Simulation summary

Calculations on the (131) Zr5HfC6 surface (C2/m) (Zr5HfC6-terminated, with Zr5HfC6 beneath) with DFT-r2SCAN yield a direction-averaged surface stress (tensile positive) of 2.9 N/m.

With r²SCAN+U, we obtain for the (1-10) surface of Ni9O10 (P-1) (ending in O over Ni, O, Ni and O) a direction-averaged surface stress (tensile positive) of 0.9 N/m.

With r²SCAN+rVV10, we obtain for the (100) C9H9ClCuN5 surface (P-1) (terminated by H (out of CNH), with C (out of CH), 2 H (out of C2H3), C2H (out of C2H3), H (out of CH), C, CN (out of CNH) and N beneath) a direction-averaged surface stress (tensile positive) of 0.0 N/m.

Calculations on the (001) Cr5Se8 surface (C2/m) (terminated by half a layer of Se, with Cr beneath) with DFT-r2SCAN yield a direction-averaged surface stress (tensile positive) of 0.0 N/m.

With DFT-r2SCAN, we obtain for the (011) PtSrBa2 surface (Pnna) (terminated by half a layer of Sr, with Ba beneath) a direction-averaged surface stress (tensile positive) of 0.1 N/m.

Calculations on the (110) Zn5V4 surface (I4/mmm) (terminated by half a layer of Zn, with V2Zn beneath) with DFT-r2SCAN yield a direction-averaged surface stress (tensile positive) of 1.4 N/m.

With DFT-r2SCAN, we obtain for the (101) surface of Ca2Pt2Ag (Immm) (ending in half a plane of Ag over Ca) a direction-averaged surface stress (tensile positive) of 1.5 N/m.

With DFT-r2SCAN, we obtain for the (01-11) surface of Hf2N2S (P-3m1) (ending in N over Hf) a direction-averaged surface stress (tensile positive) of 2.8 N/m.

With DFT-r2SCAN, we obtain for the (001) In3Ir surface (P42/mnm) (In-terminated, with IrIn beneath) a direction-averaged surface stress (tensile positive) of 0.4 N/m.

Calculations on the (001) VMnO4 surface (Imma) (terminated by 2 O, with V beneath) with r²SCAN+U yield a direction-averaged surface stress (tensile positive) of 0.4 N/m.

With DFT-r2SCAN, we obtain for the (110) Ga3Co5 surface (Cmmm) (terminated by half a layer of CoGa, with CoGa and 2 Co beneath) a direction-averaged surface stress (tensile positive) of 2.3 N/m.

With DFT-r2SCAN, we obtain for the (10-1) Hf5MgN6 surface (C2/m) (Hf5MgN6-terminated, with Hf5MgN6 beneath) a direction-averaged surface stress (tensile positive) of 3.4 N/m.

With DFT-r2SCAN, we obtain for the (111) TaCa6O8 surface (Fm-3m) (terminated by half a layer of Ca, with O beneath) a direction-averaged surface stress (tensile positive) of -0.3 N/m.

Calculations on the (111) FeScC2 surface (P4/nmm) (C-terminated, with ScC beneath) with DFT-r2SCAN yield a direction-averaged surface stress (tensile positive) of 1.6 N/m.

With DFT-r2SCAN, we obtain for the (110) surface of Fe5Ga (Cmmm) (ending in half a plane of Ga over Fe) a direction-averaged surface stress (tensile positive) of 2.8 N/m.

Calculations on the (10-11) surface of CoNiSi4 (R-3m) (ending in half a plane of Ni over Si) with DFT-r2SCAN yield a direction-averaged surface stress (tensile positive) of 0.9 N/m.